DFT results

Crystal; Symmetry; Functional; Remark; Result
K2ZrF6; C2/c, no. 15; GGA-PBEsol; doubtful; "cell volume V 513.0 Å³; number of atoms in the cell 36"
L12 Ni3Ge; Pm-3m; PET-OMat-S (machine-learned potential); -; cell volume V (Z = 1) 45.44 Å³
Li3TaMo2Os2Ir4; Immm, no. 71; r²SCAN+rVV10; -; "cell volume V 331.4 Å³; number of formula units Z 2"
Ta3W; R-3m, no. 166; PET-MAD-S 1.6 (machine-learned potential); -; "cell volume V (hexagonal axes) 209.2 Å³; number of atoms in the cell 12"
β-tridymite SiO2; -; r2SCAN meta-GGA; -; cell volume V (12 atoms) 202.7 Å³
Na4Ce3SnS8; R-3m, no. 166; r2SCAN meta-GGA; -; cell volume V (hexagonal axes, Z = 3) 1168 Å³
CsCl-type AgF; -; GGA-PBEsol; -; "cell volume V 25.75 Å³; number of atoms in the cell 2; volume per atom 12.87 Å³"
Nb2SiC; P4/mmm, no. 123; GGA-PBE; -; cell volume V (Z = 1) 56.70 Å³
spinel ZnFe2O4; -; PBE+U; -; "cell volume V (56 atoms) 624.4 Å³; volume per atom 11.15 Å³"
BaSrPt2Si2; P-6m2, no. 187; GGA-PBEsol; -; "cell volume V 570.7 Å³; number of formula units Z 4"
Mg2AgAl; P63/mmc; GGA-PBEsol; -; "cell volume V 152.3 Å³; number of atoms in the cell 8"
K2YO6I; Fm-3m; DFT-LDA; -; cell volume V (40 atoms) 553.8 Å³